| crystal | space group | theory | result |
|---|---|---|---|
| LiY₃Zn₂ | P3̄m1 | DFT-r2SCAN | cell volume V 280.7 Å³; number of atoms in the cell 12; volume per atom 23.39 Å³ |
| ScInSb2B3N3Te6 | P3 | rev-vdW-DF2 | cell volume V (16 atoms) 399.5 Å³ |
| Hf₂GeN₄ | I4̄2d | r²SCAN+D3(BJ)-ATM+SOC | cell volume V 353.8 Å³; number of formula units Z 4; volume per atom 12.64 Å³ |
| Ag₅Cu₃F₁₂ | P6̄2m | r²SCAN+U | cell volume V 258.6 Å³; number of formula units Z 1; volume per atom 12.93 Å³ |
| BaSb₂ | P6/mmm | DFT-PBEsol | cell volume V (3 atoms) 103.8 Å³ |
| Y₂Co₆Al₃B | P6̄m2 | MACE-MPA-0 (machine-learned potential) | cell volume V 167.1 Å³; number of formula units Z 1; volume per atom 13.93 Å³ |
| SnGeSiC | Pmn2₁ | PET-OMat-S (machine-learned potential) | cell volume V (8 atoms) 140.5 Å³; volume per atom 17.56 Å³ |
| Nb5MoCu4 | P4/mmm | DFT-r2SCAN | cell volume V (Z = 1) 153.1 Å³ |